Formula, Symmetry, Functional, Result
Bi4Ti3O12 (bismuth titanate), Aea2, r2SCAN meta-GGA, powder SHG coefficient 7.49 pm/V; d_max for E(2ω) ∥ E(ω) 16.4 pm/V; nonlinear optical Miller delta δ_M 0.052 pm/V
half-Heusler ZrIrSb, -, r2SCAN meta-GGA, powder SHG coefficient 45.0 pm/V; d_max for E(2ω) ∥ E(ω) 61.5 pm/V; real part of the refractive index 3.832; nonlinear optical Miller delta δ_M 0.018 pm/V
BaAl2O4, P212121, r2SCAN meta-GGA, powder SHG coefficient 0.05 pm/V; d_max for E(2ω) ∥ E(ω) 0.07 pm/V; nonlinear optical Miller delta δ_M 0.008 pm/V
AgGaTeS, Cc, r2SCAN meta-GGA, powder SHG coefficient 59.1 pm/V; d_max for E(2ω) ∥ E(ω) 105 pm/V; nonlinear optical Miller delta δ_M 0.166 pm/V
ZnAl2Se2S2, C2, r2SCAN meta-GGA, powder SHG coefficient 8.57 pm/V; d_max for E(2ω) ∥ E(ω) 12.1 pm/V; nonlinear optical Miller delta δ_M 0.117 pm/V
In2S3 (indium sulfide), I41md, r2SCAN meta-GGA, powder SHG coefficient 3.64 pm/V; d_max for E(2ω) ∥ E(ω) 8.69 pm/V; nonlinear optical Miller delta δ_M 0.089 pm/V
MgCd2S3, Cmc21, r2SCAN meta-GGA, powder SHG coefficient 4.52 pm/V; d_max for E(2ω) ∥ E(ω) 8.25 pm/V; nonlinear optical Miller delta δ_M 0.086 pm/V
GaPSe2S2, P222, r2SCAN meta-GGA, powder SHG coefficient 5.85 pm/V; d_max for E(2ω) ∥ E(ω) 7.99 pm/V; nonlinear optical Miller delta δ_M 0.110 pm/V
Ag3P11, Cm, r2SCAN meta-GGA, powder SHG coefficient 28.0 pm/V; d_max for E(2ω) ∥ E(ω) 42.1 pm/V; nonlinear optical Miller delta δ_M 0.032 pm/V
Cd(BH4)2, P42nm, r2SCAN meta-GGA, powder SHG coefficient 0.95 pm/V; d_max for E(2ω) ∥ E(ω) 2.33 pm/V; nonlinear optical Miller delta δ_M 0.124 pm/V
chalcopyrite In0.5Al0.5As, -, r2SCAN meta-GGA, powder SHG coefficient 53.6 pm/V; d_max for E(2ω) ∥ E(ω) 73.2 pm/V; nonlinear optical Miller delta δ_M 0.079 pm/V
N-phase sodium niobate, -, r2SCAN meta-GGA, powder SHG coefficient 15.0 pm/V; d_max for E(2ω) ∥ E(ω) 19.9 pm/V; nonlinear optical Miller delta δ_M 0.280 pm/V
Mg2InNbN4, Pmn21, r2SCAN meta-GGA, powder SHG coefficient 5.94 pm/V; d_max for E(2ω) ∥ E(ω) 7.65 pm/V; nonlinear optical Miller delta δ_M 0.068 pm/V
LuY3O6, C2, r2SCAN meta-GGA, powder SHG coefficient 0.14 pm/V; d_max for E(2ω) ∥ E(ω) 0.20 pm/V; nonlinear optical Miller delta δ_M 0.006 pm/V
HfO2 (hafnium oxide), Pca21, r2SCAN meta-GGA, powder SHG coefficient 3.79 pm/V; d_max for E(2ω) ∥ E(ω) 6.80 pm/V; nonlinear optical Miller delta δ_M 0.075 pm/V
CuPt-ordered Ga0.5Al0.5As, -, r2SCAN meta-GGA, powder SHG coefficient 50.3 pm/V; d_max for E(2ω) ∥ E(ω) 72.8 pm/V; nonlinear optical Miller delta δ_M 0.074 pm/V